Compound  Symmetry  Functional  Result
AlZnRbAs2  Cmme  r2SCAN+rVV10  unit cell volume 531.2 Å³; number of formula units Z 4
Y4Sb3Bi  P2/c  PET-OMat-S (machine-learned potential)  unit cell volume 485.8 Å³; number of formula units Z 2
TaHfSi  Pnma  PBEsol  unit cell volume 206.5 Å³; number of formula units Z 4; volume per atom 17.20 Å³
GaMnNi2  I4/mmm  PBEsol  unit cell volume 92.75 Å³; number of formula units Z 2